Simulation summary

[r2SCAN meta-GGA] MgZnTe2 in Cm: refractive indices for light polarised (at θ = 10° from z and φ = 180° from x) = 2.464, refractive indices for light polarised (along b) = 2.499, refractive indices for light polarised (at θ = 80° from z and φ = 0° from x) = 2.517
[WC] beta-molybdenum digermanide, uniaxial [001] strain of -1.6%: density of states within about 0.2 eV of the Fermi level = 0.193 states/eV per atom, mean Fermi velocity = 3.938 10⁵ m/s
[r2SCAN meta-GGA] LaCoNiP2 in I-4m2: field gradient Vzz (P) = 1.51 ×10²¹ V/m², field gradient's asymmetry (P) = 0.17
[r2SCAN meta-GGA] ZnBe26Se27 in F-43m: density = 4.29 g/cm³, energy above competing phases = 4 meV/atom, cohesive energy = 4.05 eV/atom
[r²SCAN+rVV10] lorándite TlAsS2: formation energy = -0.33 eV per atom
[HSE06 hybrid DFT] Nb5C4N in R-3m, 5 GPa: computed band gap = 0.00 eV
[r2SCAN meta-GGA] Au6ZnSb in P4/mmm: interband ε2 (3 eV) = 8.8, interband ε2 (5 eV) = 5.3
[DFT (PBEsol)] SrCaPI in R3m, neutral Sr vacancy, 28-atom cell, from the pure elements: formation energy = 4.86 eV
[HSE06 hybrid DFT] ordered NaMg0.5Zn0.5F3 in P21/c: computed band gap = 7.95 eV
[vdW-DF-cx] Nb6Mo4CoRu in I4/mmm: density of states within about 0.4 eV of the Fermi level = 0.795 states/eV per atom, spin polarisation near the Fermi level = 1.59 %, largest spin moment on one atom = 0.660 μB
[DFT (PBEsol)] YIrAl in P-62m, on the lattice of UIrAl: mean distance to the nearest neighbour = 2.690 Å, mean distance from the Y site to its 15 nearest neighbours = 3.168 Å
[vdW-DF-cx] Na2H6PtO6 in P-3, free-standing 2D crystal, 1-layer: cleavage energy = 0.76 J/m²
[r²SCAN and r²SCAN+rVV10] Se2F in P1 (remark: signs depend on the cell's orientation): Pockels coefficient (r33) = -6.18 pm/V, Pockels coefficient (r43) = -5.53 pm/V, Pockels coefficient (r23) = 5.31 pm/V, Pockels coefficient (r22) = -4.42 pm/V, Pockels coefficient (r61) = -4.41 pm/V, Pockels coefficient (r32) = -3.04 pm/V
[r²SCAN+rVV10] C4H4CuN3O3 in Pnma: elastic constant (C11) = 20.6 GPa, elastic constant (C12) = 10.2 GPa, elastic constant (C13) = 11.6 GPa, elastic constant (C22) = 192 GPa, elastic constant (C23) = 11.1 GPa, elastic constant (C33) = 20.7 GPa
[r²SCAN+U] TiV2O6 in Pmn21: formation energy = -2.73 eV per atom
[vdW-DF2] KTaN2 in I-42d: lowest optical phonon at the zone centre (negative if imaginary) = 82.91 cm⁻¹